Computed values

Co₃Fe (P4/nmm, no. 129); DFT (r2SCAN); magnetisation: 2.22 T; spin polarisation at Fermi level: -63 %
crystalline BeNi/a-Al₂O₃ interface; r2SCAN with HSE06 band edges (remark: a learned potential made the glass; doubtful); hole barrier: 4.106 eV
K₂NdP₂S₇(001) surface (P2₁/c, no. 14), top layer S, then S and K, from the bulk band edges; hybrid DFT (HSE06) (remark: 4f levels left out); surface ionization energy: 6.7 eV
Fm-3m NdSe(100) on I-42d CdSiAs2(110), fit 2; r2SCAN+rVV10 with HSE06 band edges (remark: this method failed a lab check: a barrier's change between two metals on one substrate; 4f levels left out); electron barrier: 0.520 eV; hole barrier: 0.934 eV
Cu₂HfTe₃ (C2/m, no. 12), Hᵢ defect; DD-RSH-CAM; transition level above valence band (0/-1): 0.02 eV; transition level below conduction band (0/-1): 0.57 eV
BaCuSeTe₂Y (Cmcm, no. 63), Mg_Y defect; hybrid DFT (HSE06); transition level above valence band (0/-1): 0.03 eV; transition level below conduction band (0/-1): 1.24 eV
ZnO(0001̄) covered by Rh₂Sb; DFT (r2SCAN); interface energy: 1.27 J/m²
Si₁₀TaW₄ (I4/mmm, no. 139); DFT (r2SCAN); nearest neighbours (Si–Si): 2.58 Å; nearest neighbours (W–Si): 2.60 Å; nearest neighbours (Ta–Si): 2.65 Å
Cd3HgSeTe3 (R3m); r2SCAN+D3(BJ); hole mass (harmonic mean over directions): 0.137 m_e
Ag₃PS₄ (Pmn2₁, no. 31), Agᵢ defect; hybrid DFT (HSE06); transition level above valence band (+1/-1): 1.70 eV; transition level below conduction band (+1/-1): 0.54 eV
AsP₂S₃Th₆ (C2/m, no. 12); DFT (r2SCAN); field gradient Vzz (As): 0.73 ×10²¹ V/m²; field gradient's asymmetry (As): 0.11; quadrupole coupling size (As): 5.46 MHz; highest NQR line (As): 2.74 MHz; field gradient Vzz (P): 0.28 ×10²¹ V/m²; field gradient's asymmetry (P): 0.21
FeMgO₆Si₂ (C2/c, no. 15); r2SCAN+U; elastic constant (C46): -2.1 GPa
VNi8Si2 (Immm), double counting: fixed, bands: pbesol, kelvin: 600; PBEsol+DMFT at 600 K with a fixed double counting, paramagnetic; paramagnet's gap by DMFT: 0.0 eV; mass enhancement by DMFT: 1.31; electronic heat capacity coefficient γ by DMFT, per formula unit: 11.5 mJ/(mol K²); paramagnet's largest lasting local moment along one axis by DMFT: 0.19 μB; largest instantaneous local moment along one axis by DMFT: 1.86 μB
BCNd (P2₁2₁2₁, no. 19); DFT (r2SCAN); shear modulus: 63.0 GPa; Young's modulus: 160 GPa; Poisson ratio: 0.27; density: 6.29 g/cm³; hydrostatic bulk modulus: 114 GPa; universal anisotropy index: 0.76
Ba₂CuPtZn₆ (R3̄m, no. 166); DFT (r2SCAN); interband ε2 (3 eV): 10; interband ε2 (5 eV): 4.3
Cs2Ga2As2O7 (Imm2); DFT (r2SCAN) (remark: has imaginary modes; without LO-TO splitting); highest zone-center phonon frequency: 835 cm⁻¹